First-principles data

Within DFT-PBEsol, tetragonal Cs2MgSnSe4 in I-42m is found to have a unit cell volume (16 atoms) of 512.1 Å³ and a volume per atom of 32.01 Å³.